NiB [Pnma, #62]
functional: DFT (PBEsol)
volume of the conventional unit cell (8 atoms): 62.97 Å³

inverse Heusler Fe$_2$NiGa
functional: r2SCAN+rVV10
volume of the conventional unit cell (16 atoms): 185.3 Å³

Fe$_3$Ni$_2$ [C2/m, #12]
functional: HSE06 hybrid DFT
volume of the conventional unit cell: 119.2 Å³
number of formula units Z: 2
volume per atom: 11.92 Å³

La$_8$Cu$_7$CrO$_{24}$ [Pm$\bar{3}$m, #221]
functional: r2SCAN+U
volume of the conventional unit cell: 457.2 Å³
number of formula units Z: 1

KScS$_2$ [R$\bar{3}$m, #166]
functional: WC
volume of the conventional unit cell (hexagonal axes): 268.9 Å³
number of formula units Z: 3

AgCuZn$_4$ [C2/m, #12]
functional: r2SCAN meta-GGA
volume of the conventional unit cell (Z = 2): 168.0 Å³
volume per atom: 14.00 Å³

Al$_6$As$_2$PSb$_3$ [P31m, #157]
functional: DFT (PBE)
volume of the conventional unit cell: 314.3 Å³
number of atoms in the cell: 12

Cd$_4$HgSSe$_4$ [R3m, #160]
functional: Stillinger-Weber (force field)
volume of the conventional unit cell (hexagonal axes): 815.5 Å³
number of formula units Z: 3

ScIn$_3$ [Fm$\bar{3}$m, #225]
functional: DFT (PBEsol)
volume of the conventional unit cell (16 atoms): 379.0 Å³

CaTe [P63/mmc]
functional: r2SCAN meta-GGA
volume of the conventional unit cell (Z = 2): 131.3 Å³

Ca3Zn2S5 [P3m1]
functional: r2SCAN meta-GGA
volume of the conventional unit cell: 221.3 Å³
number of atoms in the cell: 10

MnBr$_2$ [R$\bar{3}$m, #166]
functional: r2SCAN+U+rVV10
volume of the conventional unit cell (hexagonal axes, 9 atoms): 242.5 Å³

Si$_3$GeSn$_2$ [I$\bar{4}$m2, #119]
functional: GFN1-xTB (tight binding)
volume of the conventional unit cell (Z = 2): 308.9 Å³

SrB$_2$S$_4$ [P2$_1$/c, #14]
functional: r2SCAN+rVV10
volume of the conventional unit cell: 522.5 Å³
number of atoms in the cell: 28
volume per atom: 18.66 Å³

MgCd$_2$HgSe$_4$ [Amm2, #38]
functional: DFT (PBE)
volume of the conventional unit cell: 468.8 Å³
number of formula units Z: 2

TiRuNiAl [F$\bar{4}$3m, #216]
functional: SCAN
volume of the conventional unit cell (Z = 4): 208.8 Å³

Hg$_5$Se$_4$Te [I$\bar{4}$m2, #119]
functional: DFT-LDA
volume of the conventional unit cell: 585.0 Å³
number of formula units Z: 2

Pd5AuSn2 [Cmmm]
functional: r2SCAN meta-GGA
volume of the conventional unit cell (Z = 2): 262.4 Å³
volume per atom: 16.40 Å³

Y$_2$Co$_{15}$Cu$_2$ [C2/m, #12]
functional: r2SCAN meta-GGA
volume of the conventional unit cell: 483.7 Å³
number of atoms in the cell: 38

3R-MoTe$_2$ [R3m, #160]
functional: r2SCAN+rVV10
volume of the conventional unit cell (hexagonal axes, 9 atoms): 233.3 Å³

InSbSTe$_2$ [R3m, #160]
functional: optB88-vdW
volume of the conventional unit cell (hexagonal axes): 457.4 Å³
number of formula units Z: 3

ScGa$_{15}$Te$_8$Se$_{32}$ [I$\bar{4}$, #82]
functional: HSEsol
volume of the conventional unit cell: 2886 Å³
number of atoms in the cell: 112

HfGeS4 [C2/m]
functional: r2SCAN+rVV10
volume of the conventional unit cell: 557.0 Å³
number of formula units Z: 4

β-Ti
functional: DFT (PBE)
volume of the conventional unit cell: 34.43 Å³
number of atoms in the cell: 2